First-principles data

## BaGa2Ge2O8 (P21/c)
LDA results
unit cell volume: 786.8 Å³
number of atoms in the cell: 52